Computed values

Crystal; Space group; Case; Theory; Remark; Result
Y6TeSe2S3; C2/m; -; r2SCAN; -; "electrons per atom (filled shells, Y 4d) 2.2; electrons per atom (filled shells, Te 5s) 1.6; band centre from the Fermi level (filled shells, Te 5s) -12.83 eV; electrons per atom (filled shells, Te 5p) 4.6; band centre from the Fermi level (filled shells, Te 5p) -4.35 eV; electrons per atom (filled shells, Se 4p) 4.7"
Cu2O; Pn-3m; Zn on Cu's site; r2SCAN; -; "transition level above valence band (+1/0) 0.50 eV; transition level above valence band (0/-1) 0.98 eV"
(101) Cr2ThSi2C surface; P4/mmm; spin-unpolarized; LDA; -; surface energy 2.39 J/m²
V2Ca3O3S4; P6_3; for T = 300 K; r2SCAN; -; "median free path (heat carriers) 12 nm; median speed (heat carriers) 2.3 km/s; median lifetime (heat carriers) 4.9 ps"
Al4ZnY; Cmcm; -; r2SCAN; -; "field gradient Vzz (Y) 2.79 ×10²¹ V/m²; field gradient's asymmetry (Y) 0.34; field gradient Vzz (Zn) 1.34 ×10²¹ V/m²; field gradient's asymmetry (Zn) 0.70; quadrupole coupling size (Zn) 3.95 MHz; highest NQR line (Zn) 1.10 MHz"
SnCu2BaSeS3; P1; -; r2SCAN+rVV10 shifted to the HSE06 gap; -; "theoretical onset above band gap 0.05 eV; onset of direct absorption at 10 per μm 2.59 eV; direct absorption at 589 nm 1.9 per μm; efficiency of an ideal solar cell 0.5 μm thick by direct absorption 21.6 %"
C12H13N3O5; P-1; -; r2SCAN; -; r2SCAN gap without the coupling 3.38 eV
amorphous Ti67Nb17Ga9Zr7 oxide; -; -; r2SCAN+rVV10; a learned potential made the glass; "density 4.311 g/cm³; Young's modulus 116.567 GPa; mean coordination of the cations 5.648; mean bond length 1.961 Å; formation energy -3.138 eV/atom"